Calculated properties

Q: What does LDA give for SrCoIn2 (#63)?
A: The unit-cell volume (16 atoms) is 342.7 Å³.

Q: What does r2SCAN give for In3B4 (#12)?
A: The unit-cell volume (126 atoms) is 2020 Å³ and the volume per atom is 16.03 Å³.

Q: What does r2SCAN give for NaAgCdS2 (#156)?
A: The unit-cell volume (Z = 1) is 109.0 Å³ and the volume per atom is 21.80 Å³.

Task: estimate the MACE-MPA-0+D3(BJ) (machine-learned potential) result for CuAgN2C2O2 (#12) (remark: doubtful: it relaxed to a cell whose proportions differ from the given one's by over 8%).
Answer: unit-cell volume (16 atoms) 226.9 Å³

Q: What does PBEsol give for Na2ScPS4 (#10)?
A: The unit-cell volume (Z = 1) is 151.7 Å³ and the volume per atom is 18.96 Å³.

Task: estimate the rVV10 result for α-NO2.
Answer: unit-cell volume 461.9 Å³ and number of formula units Z 12

Q: What does SevenNet-l3i5 (machine-learned potential) give for Hf5CuSn3 (#193)?
A: The unit-cell volume is 372.2 Å³ and the number of atoms in the cell is 18.

Task: estimate the BEEF-vdW result for BeTlAlSe4 (#82).
Answer: unit-cell volume 362.1 Å³ and number of atoms in the cell 14

Q: What does PBE give for Ti6BGaSi (#174)?
A: The unit-cell volume is 135.6 Å³ and the number of formula units Z is 1.

Task: estimate the r2SCAN result for Y3Sc2AlN6 (P3m1).
Answer: unit-cell volume 150.1 Å³, number of atoms in the cell 12 and volume per atom 12.51 Å³

Q: What does r2SCAN give for Zn6SSe5 (R3)?
A: The unit-cell volume (hexagonal axes, Z = 3) is 799.1 Å³ and the volume per atom is 22.20 Å³.

Task: estimate the LDA result for Ga2SbS4 (I4/m).
Answer: unit-cell volume 301.5 Å³ and number of atoms in the cell 14

Q: What does r2SCAN give for ordered Ba2In2.5Ga0.5Si (#44)?
A: The unit-cell volume (24 atoms) is 783.1 Å³ and the volume per atom is 32.63 Å³.

Q: What does MACE-MPA-0 (machine-learned potential) give for Hf3MoAl2N2 (#156)?
A: The unit-cell volume is 119.8 Å³ and the number of formula units Z is 1.

Q: What does r2SCAN-L give for Ta2MoCN2 (#40)?
A: The unit-cell volume is 274.6 Å³, the number of atoms in the cell is 24 and the volume per atom is 11.44 Å³.

Q: What does r2SCAN+rVV10 give for KZr4Cu2Si4P2Se2F (#115)?
A: The unit-cell volume is 284.3 Å³, the number of formula units Z is 1 and the volume per atom is 17.77 Å³.

Task: estimate the LDA result for Mn2VSi (#216).
Answer: unit-cell volume (Z = 4) 176.9 Å³

Q: What does PBEsol give for MnFe5Ni2 (#139)?
A: The unit-cell volume (16 atoms) is 176.3 Å³ and the volume per atom is 11.02 Å³.

Task: estimate the r2SCANh result for In4GeS4 (Pa-3).
Answer: unit-cell volume (72 atoms) 1851 Å³ and volume per atom 25.71 Å³

Task: estimate the SevenNet-0 (machine-learned potential) result for Sr3Zn2Sn2 (#71).
Answer: unit-cell volume 441.1 Å³, number of formula units Z 2 and volume per atom 31.50 Å³

Q: What does RPBE give for rutile-type OsO2?
A: The unit-cell volume (6 atoms) is 66.42 Å³.

Q: What does r2SCAN give for Sr2ScIrO6 (#12)?
A: The unit-cell volume (20 atoms) is 254.2 Å³.

Task: estimate the r2SCAN result for Co2GaAl (#123).
Answer: unit-cell volume 45.92 Å³, number of formula units Z 1 and volume per atom 11.48 Å³

Q: What does r2SCAN give for ZnGa2GeN4 (#111)?
A: The unit-cell volume (Z = 1) is 90.72 Å³ and the volume per atom is 11.34 Å³.

Task: estimate the r2SCAN+D3(BJ) result for Sn3S3Se2Te (#156).
Answer: unit-cell volume (Z = 1) 223.8 Å³

Q: What does LDA give for half-Heusler HfNiSn (F-43m)?
A: The unit-cell volume (12 atoms) is 215.5 Å³.

Task: estimate the LDA result for Ta2MoSi6 (C222).
Answer: unit-cell volume 247.5 Å³ and number of atoms in the cell 18

Q: What does MACE-MPA-0+D3(BJ) (machine-learned potential) give for GaAl2As3 (#44)?
A: The unit-cell volume is 273.8 Å³, the number of atoms in the cell is 12 and the volume per atom is 22.82 Å³.

Task: estimate the PET-OMat-S (machine-learned potential) result for CsK2I3 (I4/mmm).
Answer: unit-cell volume (12 atoms) 622.0 Å³ and volume per atom 51.83 Å³

Task: estimate the LDA result for Li3Cl2I (#139).
Answer: unit-cell volume (Z = 2) 229.9 Å³

Task: estimate the PBE+rVV10L result for KLaHf2O6 (P4/mmm).
Answer: unit-cell volume (10 atoms) 138.9 Å³

Q: What does PBEsol give for TiCuAl4 (Cmmm)?
A: The unit-cell volume is 213.5 Å³, the number of formula units Z is 2 and the volume per atom is 17.79 Å³.